First-principles data

Within DFT (r2SCAN), palladium iridium oxide (PdIr2O6) [P321] is found to have a me* in the ab plane of 3.2 m_0 and an electron effective mass along [001] of 4.5 m_0.
intermetallic BaAgAuGa2 [Imm2] was studied in DFT (r2SCAN), where its DOS(EF) equals 0.34 per eV per atom.
Within DFT (r2SCAN), La2PdPtZn [P21/m] is found to have a mean atoms-in-molecules (AIM) charge on La of 1.42 e, a mean atoms-in-molecules (AIM) charge on Pd of -1.40 e, a mean atoms-in-molecules (AIM) charge on Pt of -1.39 e and a mean atoms-in-molecules (AIM) charge on Zn of -0.04 e.
A substitutional vanadium impurity at the Ti site in brookite titanium dioxide was studied in hybrid DFT (HSE06), where its (+/0) defect level above the top of the valence band equals 1.95 eV, its (+/0) defect level below the bottom of the conduction band equals 1.91 eV, its (0/-) defect level above the top of the valence band equals 2.80 eV and its (0/-) defect level below the bottom of the conduction band equals 1.07 eV.
Within r2SCAN+rVV10, KCdGeP2 [P-1] is found to have a formation energy relative to the convex hull of 0.0 meV per atom, an atomisation energy per atom of 3.03 eV atom⁻¹ and a mass per unit volume of 3.90 g/cc.
Within DFT (r2SCAN), intermetallic ZrNbPd [P4/nmm] is found to have a volume-specific absorption cross-section σ_abs/V of a small sphere in H₂O (400–700 nm) of 13 μm²/μm³ and a volume-specific absorption cross-section σ_abs/V of a small sphere in H₂O (700–1350 nm) of 4.6 μm²/μm³.
C6H15BrN3NaO3 [P31c] was studied in r2SCAN+rVV10, where its mean atoms-in-molecules (AIM) charge on Na equals 0.88 e, its mean atoms-in-molecules (AIM) charge on C equals 0.44 e, its mean atoms-in-molecules (AIM) charge on O equals -1.18 e, its mean atoms-in-molecules (AIM) charge on N equals -1.13 e, its mean atoms-in-molecules (AIM) charge on H equals 0.27 e and its mean atoms-in-molecules (AIM) charge on Br equals -0.72 e.
Sr2YNi9 [R-3m] was studied in DFT (r2SCAN), where its formation energy equals -0.08 eV atom⁻¹.
Within PBEsol+DMFT at 600 K with a fixed double counting, AlMo2C MAX phase is found to have a share of the density of states projected onto magnetic ions at the poorer gap edge in dynamical mean-field theory (0 if there is no gap or a wide band sets it) of 0.00 %.
protactinium tetrabromide [I41/amd] was studied in r2SCAN+rVV10 shifted to the HSE06 gap, where its refractive index extrapolated to infinite wavelength equals 2.00, its ε_inf equals 4.01, its refractive index at 589 nm equals 2.05, its optical anisotropy Δn in the long-wavelength limit equals 0.059, its 589 nm birefringence equals 0.067 and its constringence equals 27.
Within DFT (r2SCAN), intermetallic Mg2Ag2Zn3 [C2/m] is found to have a shear modulus G of 23.8 GPa, an E of 64.2 GPa, a Poisson's ratio of 0.35, a mass per unit volume of 6.31 g/cc, a hydrostatic bulk modulus of 66.6 GPa and a universal anisotropy factor AU of 1.4.
intermetallic GaSn4 [C2/m] was studied in DFT (r2SCAN), where its bare intraband plasma frequency ħω_p equals 7.22 eV, its lowest principal unscreened plasma frequency equals 6.32 eV, its lowest plasmon energy ħω_pl equals 13.42 eV, its localised surface plasmon Q factor (−ε1/ε2) for 633 nm light equals 1.9, its solar absorptance of an opaque sample equals 13 % and its visible light transmission (VLT) through a 10 nm film equals 11 %.